Simulation summary

FeAu2Ag6 (space group P-1, triclinic); MACE-MPA-0 (machine-learned potential); unit cell volume 157.0 Å³; number of formula units Z 1
Cu2HfP2 (space group P-3m1, trigonal); DFT (PBEsol); unit cell volume (5 atoms) 74.88 Å³
In2TeO6 (space group P321, trigonal); r2SCAN+rVV10; unit cell volume 330.5 Å³; number of atoms in the cell 27
Cu2C (space group Fm-3m, cubic); DFT-LDA; unit cell volume (Z = 4) 116.5 Å³
Ti2WNi (space group Cmmm, orthorhombic); r2SCAN meta-GGA (remark: doubtful: the cells may be in different spin or electronic states, so their differences needn't come from the stated change); unit cell volume (8 atoms) 117.6 Å³
W2Co2Cu3Ni (space group Fmmm, orthorhombic); r2SCAN meta-GGA; unit cell volume 388.1 Å³; number of formula units Z 4
Ti4Ru5Si (space group P4/mmm); DFT (PBEsol); unit cell volume (10 atoms) 137.5 Å³
WN2 (space group P-6m2, hexagonal); HSE06 hybrid DFT; unit cell volume (Z = 1) 28.20 Å³; volume per atom 9.400 Å³